hybrid DFT (HSE06) gives a (101̄0)-oriented ordered Cs₀.₂₅Rb₀.₇₅Au surface (space group R3̄m, No. 166) (8.3 Å thick film) a calculated band gap of 1.6 eV.

DFT (r2SCAN) predicts that ZrTaHf₆ (space group Amm2, No. 38) has a volume of 22 Å3/atom.

DFT (r2SCAN) predicts that Ir₂CuSn₄ (space group R3̄m, No. 166) has a 5d-projected electron count per Ir site in the occupied bands of 8.2, a band center ε_5d − EF of occupied Ir states of -2.77 eV, a 3d-projected electron count per Cu site in the occupied bands of 9.7, a band center ε_3d − EF of occupied Cu states of -3.19 eV, a 5s-projected electron count per Sn site in the occupied bands of 1.4 and a band center ε_5s − EF of occupied Sn states of -7.62 eV.

hybrid DFT (HSE06) predicts that a neutral oxygen vacancy (Vac_O) (site 6 of 6) in Gd₅V₂O₁₂ (space group C2, No. 5) (simulation box of 38 atoms) (remark: doubtful) has a calculated widest band gap in the vicinity of the Fermi level of 2.134 eV.

DFT (r2SCAN) predicts that HfZnIn (space group P-6m2) has a shortest Zn–In bond length of 2.62 Å and a shortest Hf–Zn bond length of 3.07 Å.

DFT (r2SCAN) gives a (100)-oriented YB₁₂ surface (space group Fm3̄m, No. 225) a surface energy σ of 2.7 J/m².

hybrid DFT (HSE06) gives MnBr₂ (space group P3̄m1, No. 164) a highest Mn on-site moment magnitude within atom-centered spheres of 4.57 μ_B. Experiment gives MnBr2 (P-3m1) an ordered moment of 5 μB (CdI2 type, for Mn).

rVV10 predicts that ordered PtSe₁.₅Te₀.₅ (space group P2/m, No. 10) has a density of states within about 0.4 eV of the Fermi energy of 0.330 states/eV per atom.

DFT (r2SCAN) gives Ca2LaAg2Al7 (space group R-3m) an ωp of 3.95 eV, an rms Fermi velocity ⟨v_F²⟩^(1/2) of 5.47 ×10⁵ m/s, a product of electrical resistivity ρ and carrier mean free path λ of 19.0 ×10⁻¹⁶ Ω m², a minimum unscreened plasma frequency of 2.89 eV, a highest plasma frequency ωp in any direction of 4.38 eV and a ρλ product along the best axis of 15.5 ×10⁻¹⁶ Ω m².

r2SCAN+U predicts that AgNiPdF6 (space group P42nm) has an electronic density of states at the Fermi level N(EF) of 0.18 per eV per atom.

r2SCAN+rVV10 with HSE06 band edges gives antisite sulfur on the cadmium sublattice (S_Cd) in CdS (space group P6₃mc, No. 186) (2b site (1/3, 2/3, 0.17), under the growth conditions most favorable for the defect) a formation energy with the Fermi level at midgap of 2.11 eV.

DFT (r2SCAN) gives Ag₂AuZn₂ (space group Immm, No. 71) a color coordinate L* of 88, an a* value of 0.00, a CIELAB b* of 2 and a chroma C* of 2.

DFT (r2SCAN) gives SrLaGa4 (space group Immm) a Sr 4d projected DOS at the Fermi level (states/eV per Sr atom) of 0.46, a La 5d projected DOS at the Fermi level (states/eV per La atom) of 0.65, a La 4f projected DOS at the Fermi level (states/eV per La atom) of 0.060, a Ga 4s projected DOS at the Fermi level (states/eV per Ga atom) of 0.010 and a Ga 4p projected DOS at the Fermi level (states/eV per Ga atom) of 0.28.

PBEsol+DMFT at 600 K, paramagnetic gives Li₂LaV₂O₆ (space group P4/mmm, No. 123) (double counting: following, bands: pbesol, kelvin: 600) a DMFT gap in the paramagnetic phase of 0.0 eV, a DMFT mass enhancement 1/Z of 2.47, a Sommerfeld coefficient γ per formula unit from DMFT of 30.8 mJ/(mol K²), a max. long-lived local moment mz (DMFT, PM phase) of 0.95 μ_B and a max. local √⟨m_z²⟩ (DMFT) of 1.76 μ_B.

HSE06+SOC gives holes in CaMg(AsO4)F (space group C2/c) (remark: The holes are so heavy that they may hop rather than move in bands, which the calculation assumes) a Seebeck coefficient S at T = 900 K and doping concentration 1e+18 cm⁻³ of 890 μV K⁻¹, a Seebeck coefficient S at T = 900 K and doping concentration 1e+19 cm⁻³ of 692 μV K⁻¹, a Seebeck coefficient S at T = 900 K and doping concentration 1e+20 cm⁻³ of 494 μV K⁻¹ and a Seebeck coefficient S at T = 900 K and doping concentration 1e+21 cm⁻³ of 297 μV K⁻¹.

DFT (r2SCAN) predicts that iridium-site manganese (Mn_Ir) in CeIrIn₅ (space group P4/mmm, No. 123) (1 of 4 replaced) (remark: doubtful) has a total magnetic moment per cell of 5.98 μ_B.

DFT-PBEsol gives Hf3Co2Pd13Sn2 (space group C2/m) (remark: the magnetic order is undecided) a magnetic moment of 0.1 μB/atom.

DFT (r2SCAN) gives Y₂Ni₄ZnSi₃ (space group P4̄m2, No. 115) an Y 4d projected DOS at the Fermi level (states/eV per Y atom) of 0.68, a Ni 3d projected DOS at the Fermi level (states/eV per Ni atom) of 0.56, a Zn 3d projected DOS at the Fermi level (states/eV per Zn atom) of 0.017 and a Si 3p projected DOS at the Fermi level (states/eV per Si atom) of 0.37.

MS2 predicts that HgGa6Al (space group P4/mmm) (at 10 GPa) (remark: doubtful) has a density of states within about 0.2 eV of the Fermi energy of 0.306 states/eV per atom.

DFT-PBEsol gives NiNbVO₆ (space group P1, No. 1) a magnetic moment of 0.2 μB/atom.

r2SCAN+rVV10 gives KBe₂NpBr₈ (space group R3̄, No. 148) a μ_Np of 3.77 μ_B.

r2SCAN with HSE06 band edges gives nitrogen-site sulfur (S_N) in anosovite-type Ta₃N₅ (site (0, 0.05, 0.12), multiplicity 8, Wyckoff letter f) (remark: further charges may be stable) a (0/+) level relative to the valence band maximum of 2.23 eV and a (0/+) level's depth below the conduction band minimum of 0.00 eV.

DFT (r2SCAN) gives CrFeNi (space group I4mm, No. 107) a 450 nm reflectance of 55 %, a 550 nm reflectance of 59 %, a 633 nm reflectance of 61 % and a 650 nm reflectance of 62 %.

DFT (r2SCAN) gives Ba2ScRuO6 (space group Fm-3m) a one-dimensional rms displacement of Ba atoms at 298 K of 0.073 Å, a one-dimensional rms displacement of Sc atoms at 298 K of 0.062 Å, a one-dimensional rms displacement of Ru atoms at 298 K of 0.049 Å and a one-dimensional rms displacement of O atoms at 298 K of 0.079 Å.

DFT (r2SCAN) predicts that In₂GaF₈ (space group C2/m, No. 12) has a bulk elastic modulus of 106 GPa.

r2SCAN with HSE06 band edges predicts that YAu on top of β-Ga₂O₃ (100) (remark: this method failed its lab check) has a Schottky barrier height for electrons of 0.10 eV and a Schottky barrier height for holes of 4.09 eV.

DFT-PBEsol gives a 2D form of Ge₃S₄Se₂ (using the Sn₃S₄Se₂ cell parameters) an electron affinity (EA) of 6.0 eV.

DFT (r2SCAN) predicts that Mn3Rh13 (space group Amm2) has an average net Bader charge per Mn atom of 0.84 e and an average net Bader charge per Rh atom of -0.19 e.

r2SCAN+U+rVV10 predicts that CsTiVBr₆ (space group C2, No. 5) has a m*h,a of 28 m_0.

HSEsol gives BaPbHf₂S₆ (space group Pmn2₁, No. 31) a calculated smallest valence-to-conduction band separation at the same k-point of 1.91 eV, a calculated SOC-corrected band gap of 1.70 eV, a density of 6.40 g/cm³ and a ΔE vs. competing phases of 33 meV/atom.

r2SCAN+U+rVV10 shifted to the HSE06 gap gives NiBr₂ (space group R3̄m, No. 166) a zero-frequency electronic refractive index of 2.09, an optical dielectric constant of 4.35, an index of refraction n for 589 nm light of 2.16, a long-wavelength birefringence of 0.074, a birefringence Δn at 589 nm of 0.085 and a constringence of 18.

r2SCAN with HSE06 band edges predicts that O vacancy in Ca2(Se2O5)(SeO3) (space group P-1) (site 2i at 0.25 0.07 0.96, in the growth that favours it most) (remark: further charges may be stable) has a formation energy with the Fermi level at midgap of 1.27 eV.